Computed values

formula; symmetry; method; volume of the conventional unit cell [Å³]; number of formula units Z; volume per atom [Å³]
HfY4P5; I4/mmm; DFT (r2SCAN); 434.4; 2; 21.72